Calculated properties

Al4Rh2O9 (P-3c1, trigonal) (temperature: 300) was studied in Boltzmann equation in r2SCAN, where its κ_l,avg at T = 300 K (r²SCAN) equals 16.9 W m⁻¹ K⁻¹, its lowest directional κ_L at 300 K (r2SCAN, phonon BTE) equals 16.76 W m⁻¹ K⁻¹, its max-to-min anisotropy ratio of the phonon thermal conductivity at 300 K from r²SCAN BTE calculations equals 1.03, its mean fractional phonon linewidth at T = 300 K from r²SCAN Boltzmann transport calculations equals 0.83 % and its fraction of the phonon thermal conductivity carried by interband tunneling at 300 K (r2SCAN BTE) equals 3.60 %.
Within Boltzmann equation in r2SCAN, cobalt(II) sulfide (P6_3mc, hexagonal) (temperature: 300) (remark: without scattering by spins) is found to have a κ_l,avg at T = 300 K (r²SCAN) of 42.5 W m⁻¹ K⁻¹, a lowest directional κ_L at 300 K (r2SCAN, phonon BTE) of 40.33 W m⁻¹ K⁻¹ and a max-to-min anisotropy ratio of the phonon thermal conductivity at 300 K from r²SCAN BTE calculations of 1.08.
Within Boltzmann equation in r2SCAN, Ca2NdTaO6 (P2_1, monoclinic) (temperature: 300) is found to have a κ_l,avg at T = 300 K (r²SCAN) of 2.16 W m⁻¹ K⁻¹, a lowest directional κ_L at 300 K (r2SCAN, phonon BTE) of 2.07 W m⁻¹ K⁻¹, a max-to-min anisotropy ratio of the phonon thermal conductivity at 300 K from r²SCAN BTE calculations of 1.08, a mean fractional phonon linewidth at T = 300 K from r²SCAN Boltzmann transport calculations of 3.87 % and a fraction of the phonon thermal conductivity carried by interband tunneling at 300 K (r2SCAN BTE) of 25.55 %.
Within Boltzmann equation in r2SCAN, Zn2PdO3 (P-4m2, tetragonal) (temperature: 300) is found to have a κ_l,avg at T = 300 K (r²SCAN) of 28.0 W m⁻¹ K⁻¹, a lowest directional κ_L at 300 K (r2SCAN, phonon BTE) of 18.46 W m⁻¹ K⁻¹, a max-to-min anisotropy ratio of the phonon thermal conductivity at 300 K from r²SCAN BTE calculations of 1.78, a mean fractional phonon linewidth at T = 300 K from r²SCAN Boltzmann transport calculations of 0.65 % and a fraction of the phonon thermal conductivity carried by interband tunneling at 300 K (r2SCAN BTE) of 0.77 %.